Simulation summary

Crystal	Space group	Theory	Result
CuAl2-type Ta2Ni	I4/mcm	PBE	cell volume V (Z = 4) 188.8 Å³
anti-CdI2-type Ta$_2$C	-	MACE-MPA-0 (machine-learned potential)	cell volume V (Z = 1) 41.46 Å³; volume per atom 13.82 Å³
Rb$_3$ClI$_2$	#71	r2SCAN	cell volume V 548.3 Å³; number of formula units Z 2; volume per atom 45.69 Å³
CsI	#225	PET-MAD-S 1.6 (machine-learned potential)	volume of the conventional unit cell (Z = 4) 468.8 Å³
MoVTiN$_3$	#174	r2SCAN	unit cell volume 59.64 Å³; number of formula units Z 1
LaPbAlNbO6	P42/mmc	MACE-MPA-0 (machine-learned potential)	unit cell volume 250.7 Å³; number of atoms in the cell 20
GaFe$_3$Ge$_2$	#191	PET-OMat-S (machine-learned potential)	volume of the conventional unit cell 86.88 Å³; number of atoms in the cell 6; volume per atom 14.48 Å³
HgP$_2$	#194	vdW-DF	volume of the unit cell 146.9 Å³; number of atoms in the cell 6